Calculated properties

Sr3Pd2Au2Ge4 (space group Immm) by r²SCAN -> maximum ρλ over the transport axes 20.8 ×10⁻¹⁶ Ω m²
scheelite-type barium tungsten oxide (space group I41/a), p-type conduction by r2SCAN with spin–orbit coupling (remark: The holes are so heavy that they may hop rather than move in bands, which the calculation assumes) -> maximum PF/τ at 300 K 16 ×10¹⁰ W/(m K² s), maximum PF/τ at 600 K 20 ×10¹⁰ W/(m K² s), maximum PF/τ at 900 K 19 ×10¹⁰ W/(m K² s)
monoclinic Be2 Bi1 Ge2 Sb3 (space group C2) by MACE-MPA-0 (machine-learned potential) -> lowest optical-branch frequency at the BZ center (negative for an imaginary mode) 56.07 1/cm
tetragonal Be1 Cu2 S4 Si1 (space group I-42m), substitutional Cr on the Cu site by r2SCAN with HSE06 band edges (remark: further charges may be stable) -> number of singly occupied orbitals in the +2 charge state 3, number of singly occupied orbitals in the +1 charge state 4, number of singly occupied orbitals in the 0 charge state 5, number of singly occupied orbitals in the -2 charge state 3